Calculated properties

| Formula | Functional | Minimum interfacial distance [Å] | Interfacial dipole energy [eV] |
|---|---|---|---|
| lanthanum monosulfide (100) grown on lanthanum oxyorthosilicate (010) | r²SCAN+rVV10 | 2.35 | 0.0356 |
| BaMoO3(111) grown on trigonal germanium dioxide (10-10) | r²SCAN+rVV10 | 1.96 | -1.36 |
| Fd-3m LuIr2(111) on Pnma GeSe(100) | r²SCAN+rVV10 | 2.34 | 0.19 |
| titanium trialuminide (112) grown on c-BN(110) | r²SCAN+rVV10 | 1.95 | -0.771 |